We ran r2SCAN on LaPd5Sb (R-3) and found that its unit-cell volume (hexagonal axes) is 782.0 Å³ and its number of atoms in the cell is 42.
When Co7Al (Fm-3m) is calculated with rMS-RPBEl, the unit-cell volume (Z = 4) is 357.6 Å³.
When NaSrAs (P-62m) is calculated with r2SCAN+rVV10, the unit-cell volume is 240.3 Å³ and the number of atoms in the cell is 9.
We ran PBEsol on Ti2PbSnO6 (R-3) and found that its unit-cell volume (hexagonal axes) is 459.0 Å³ and its number of atoms in the cell is 30.
We ran SevenNet-l3i5+D3(BJ) (machine-learned potential) on Sn3S4Se2 (C2/m) and found that its unit-cell volume is 429.7 Å³, its number of atoms in the cell is 18 and its volume per atom is 23.87 Å³.
When AgB (P63/mmc) is calculated with PET-OMAD-S (machine-learned potential), the unit-cell volume (4 atoms) is 48.83 Å³.
We ran PBE+D3(BJ) on TaTi3Se8 (P-3m1) and found that its unit-cell volume is 247.4 Å³, its number of atoms in the cell is 12 and its volume per atom is 20.62 Å³.
When KOsONCl5 (P21/m) is calculated with r2SCAN+rVV10, the unit-cell volume is 429.8 Å³ and the number of atoms in the cell is 18.
When MgBe2N2 (P-3m1) is calculated with r2SCAN, the unit-cell volume is 37.85 Å³ and the number of atoms in the cell is 5.
When MgZrH6 (R-3m) is calculated with PBEsol, the unit-cell volume (hexagonal axes) is 161.2 Å³ and the number of atoms in the cell is 24.
We ran r2SCAN on NbTi4N5 (R-3m) and found that its unit-cell volume (hexagonal axes) is 291.9 Å³ and its number of formula units Z is 3.
We ran PBE on HfTiSbP (P63mc) and found that its unit-cell volume is 155.5 Å³ and its number of formula units Z is 2.
When Ni2Ge3 (P-3m1) is calculated with revPBE, the unit-cell volume (Z = 1) is 78.07 Å³.
When Ga2Se3S2 (Cm) is calculated with rVV10, the unit-cell volume is 339.9 Å³ and the number of formula units Z is 2.
We ran PET-MAD-S 1.6 (machine-learned potential) on Sc2GaN3 (P-3m1) and found that its unit-cell volume (6 atoms) is 63.79 Å³.
When PdPt7Si4 (I-42m) is calculated with WC, the unit-cell volume (Z = 2) is 370.2 Å³ and the volume per atom is 15.42 Å³.